{"formula": "ReCoNi2", "sg": "Pmmn, orthorhombic", "xc": "r2SCAN", "unit cell volume (8 atoms) [Å³]": 91.04}
{"formula": "Ir5Pd", "sg": "P4/mmm, tetragonal", "xc": "GAM", "unit cell volume (6 atoms) [Å³]": 87.31}
{"formula": "VWO2", "sg": "R-3m, rhombohedral", "xc": "SOGGA", "unit cell volume (hexagonal axes) [Å³]": 124.8, "number of atoms in the cell": 12, "volume per atom [Å³]": 10.40}
{"formula": "Ba2InVO6", "sg": "P4/mmm, tetragonal", "xc": "PET-OMAD-S (machine-learned potential)", "unit cell volume [Å³]": 135.0, "number of formula units Z": 1}
{"formula": "InTe2", "sg": "P63/mmc, hexagonal", "xc": "HSE06+D3(BJ)", "unit cell volume [Å³]": 171.2, "number of formula units Z": 2, "volume per atom [Å³]": 28.54}
{"formula": "CaPtSn2", "sg": "Cmcm, orthorhombic", "xc": "r2SCAN", "unit cell volume (Z = 4) [Å³]": 370.1}
{"formula": "K4YU3S8", "sg": "R-3m, rhombohedral", "xc": "r2SCAN+rVV10", "unit cell volume (hexagonal axes) [Å³]": 1271, "number of formula units Z": 3, "volume per atom [Å³]": 26.48}
{"formula": "HfTiTa2O8", "sg": "C222, orthorhombic", "xc": "PBEsol", "unit cell volume [Å³]": 309.6, "number of formula units Z": 2}
{"formula": "ZrWSi4", "sg": "Amm2, orthorhombic", "xc": "PBE", "unit cell volume (12 atoms) [Å³]": 185.3, "volume per atom [Å³]": 15.44}
{"formula": "InCu3Ni2Sn2", "sg": "C2/m, monoclinic", "xc": "PET-OMat-S (machine-learned potential)", "unit cell volume [Å³]": 249.6, "number of atoms in the cell": 16}
{"formula": "In4AsP3", "sg": "Cm, monoclinic", "xc": "HSE06", "unit cell volume [Å³]": 421.8, "number of atoms in the cell": 16, "volume per atom [Å³]": 26.36}
{"formula": "Cd4Sb2S", "sg": "I4/mmm, tetragonal", "xc": "PBEsol", "unit cell volume (Z = 2) [Å³]": 373.2, "volume per atom [Å³]": 26.65}